Computed values

ordered Hf0.5Zr0.5Fe2 (#216), uniaxial strain ε = +1% along [001] | PBEsol+DMFT | electronic heat capacity coefficient γ: 27.036 mJ/(mol K²)
Pd3NiSe8 (#12) | PBEsol+DMFT | electronic heat capacity coefficient γ: 12.79 mJ/(mol K²)
RhPt2AlGa (Cmmm), 1 + 1 superlattice | PBEsol+DMFT | electronic heat capacity coefficient γ: 2.490 mJ/(mol K²)
(100)-oriented CoPt3Ni2 surface (#12), 12.9 Å thin film | PBEsol+DMFT | electronic heat capacity coefficient γ: 111.24 mJ/(mol K²)
Co5Ni7 (Cmmm) | PBEsol+DMFT | electronic heat capacity coefficient γ: 240.2 mJ/(mol K²)
VSn2TaSe8 (#10) | PBEsol+DMFT | electronic heat capacity coefficient γ: 25.30 mJ/(mol K²)
Ta3MoN2 (#156), ε_biax = -1.5% in the (0001) plane | PBEsol+DMFT | electronic heat capacity coefficient γ: 7.290 mJ/(mol K²)
FeCo3N4 (#215) | PBEsol+DMFT | electronic heat capacity coefficient γ: 22.800 mJ/(mol K²)
Ta2CrCu (#225) | PBEsol+DMFT | electronic heat capacity coefficient γ: 9.268 mJ/(mol K²)
Ta3MnIr4 (Cmmm) | PBEsol+DMFT | electronic heat capacity coefficient γ: 31.936 mJ/(mol K²)
CoNi5 (#123), uniaxial strain ε = -1.6% along [110] | PBEsol+DMFT | electronic heat capacity coefficient γ: 131.76 mJ/(mol K²)
CoSc2O (#166) | PBEsol+DMFT | electronic heat capacity coefficient γ: 8.536 mJ/(mol K²)
Hf9Ta2NbO3 (#164), uniaxial strain ε = -2.25% along [0001] | PBEsol+DMFT | electronic heat capacity coefficient γ: 21.03 mJ/(mol K²)
CdI2-type VTe2 | PBEsol+DMFT | electronic heat capacity coefficient γ: 18.210 mJ/(mol K²)
NbFe4Au (#216) | PBEsol+DMFT | electronic heat capacity coefficient γ: 153.78 mJ/(mol K²)
MnOsSi2 (P21), at 3 GPa | PBEsol+DMFT | electronic heat capacity coefficient γ: 11.800 mJ/(mol K²)
CoZnSb (#216) | PBEsol+DMFT | electronic heat capacity coefficient γ: 6.990 mJ/(mol K²)
Zr3Mo3N4 (#155) | PBEsol+DMFT | electronic heat capacity coefficient γ: 13.44 mJ/(mol K²)
Pd8Ag (I4/mmm), (100) surface, 8.3 Å film | PBEsol+DMFT | electronic heat capacity coefficient γ: 48.879 mJ/(mol K²)
LaV2Si2C (#123), keeping the LaMo2Si2C lattice | PBEsol+DMFT | electronic heat capacity coefficient γ: 15.090 mJ/(mol K²)
Sc3RuGa3Ge2 (#189) | PBEsol+DMFT | electronic heat capacity coefficient γ: 6.102 mJ/(mol K²)
PdPt (#65) | PBEsol+DMFT (remark: doubtful: the cells may differ in a second way, such as a distortion that only some of them made, so their differences needn't come from the stated change) | electronic heat capacity coefficient γ: 5.582 mJ/(mol K²)
Pd7Ni (#225) | PBEsol+DMFT | electronic heat capacity coefficient γ: 39.880 mJ/(mol K²)
FePdS2 (#187), at 8 GPa | PBEsol+DMFT | electronic heat capacity coefficient γ: 10.316 mJ/(mol K²)